Calculated properties

Within DFT (PBE), LaMnGe3 (space group Pm-3m) is found to have a unit-cell volume (5 atoms) of 104.7 Å³ and a volume per atom of 20.94 Å³.

Within r2SCAN meta-GGA, BiTlLi4O6 (space group C2) is found to have a unit cell volume (Z = 2) of 261.1 Å³.

Within r2SCAN meta-GGA, ZnMgK4O4 (space group Pbam) is found to have a cell volume V (40 atoms) of 669.6 Å³.

Cu2OSe (space group Cc) was studied in r2SCAN meta-GGA, where its cell volume V equals 238.9 Å³ and its number of formula units Z equals 4.

Within r2SCAN meta-GGA, RbAsO2 (space group Pbcm) is found to have a unit cell volume of 318.7 Å³, a number of atoms in the cell of 16 and a volume per atom of 19.92 Å³.

Y2ZrIr3 (space group P-3m1) was studied in HSE06 hybrid DFT, where its conventional cell volume (Z = 1) equals 114.5 Å³.

Y2BiO2 (space group I4/mmm) was studied in PET-OMAD-S (machine-learned potential), where its cell volume (10 atoms) equals 196.3 Å³.

Within LAK, Ag3TlSe2 (space group C2/m) is found to have a unit-cell volume (24 atoms) of 633.6 Å³.

Within MACE-MPA-0 (machine-learned potential), ZrIn2SnO6 (space group R32) is found to have a unit cell volume (hexagonal axes) of 414.3 Å³ and a number of formula units Z of 3.

Within PET-OMat-S (machine-learned potential), Cd4Mg2SeTe5 (space group P3m1) is found to have a volume of the conventional unit cell of 414.8 Å³ and a number of atoms in the cell of 12.

L12 FeNi3 was studied in DFT (PBE), where its unit cell volume equals 44.49 Å³ and its number of formula units Z equals 1.

SnGa3Mg3 (space group P63/m) was studied in r2SCAN meta-GGA, where its unit cell volume equals 281.7 Å³ and its number of atoms in the cell equals 14.

Within DFT (PBEsol), AlInCs2H6 (space group Fm-3m) is found to have a unit cell volume (40 atoms) of 646.2 Å³ and a volume per atom of 16.15 Å³.

Within r2SCAN+rVV10, Rb2Te3 (space group Pnma) is found to have a cell volume V of 803.0 Å³ and a number of atoms in the cell of 20.

Within r2SCAN meta-GGA, LaCN2F (space group Cmcm) is found to have a volume of the conventional unit cell of 265.5 Å³ and a number of formula units Z of 4.

Within DFT (PBEsol), Ni3LaSi2 (space group P63/mmc) is found to have a volume of the conventional unit cell (12 atoms) of 181.0 Å³.